First-principles data

r2SCAN predicts that Hf2NbTa2C5 (Imm2, orthorhombic) has a unit-cell volume (Z = 2) of 232.7 Å³.
r2SCAN predicts that V3AlH3 (Pm-3n, cubic) has a cell volume V (Z = 2) of 124.0 Å³.
r²SCAN+rVV10 gives CaAl2O4 (P21/m) a unit cell volume of 143.2 Å³ and a number of formula units Z of 2.
vdW-DF gives C14H14NiO16 (P-1, triclinic) a conventional cell volume (Z = 1) of 437.7 Å³ and a volume per atom of 9.727 Å³.